Computed values

VNi4Ga3 [P4/mmm, #123] | r2SCAN | conventional cell volume: 95.84 Å³ | number of atoms in the cell: 8
RuAuSb6 [C2/m, #12] | r2SCAN+rVV10 | conventional cell volume: 845.8 Å³ | number of atoms in the cell: 32
WMo4Si3 [I4/mcm] | PBEsol | unit-cell volume (Z = 4): 452.3 Å³
VO2F·H2O [Pc] | r2SCAN+rVV10 | cell volume: 131.9 Å³ | number of atoms in the cell: 14